Simulation summary

According to r²SCAN+U, FrMnVF6 (Imma) has an energy above hull of 0.0 meV/atom, a density of 4.85 g/cm³ and a formation energy with spin-orbit coupling of -3.138 eV/atom.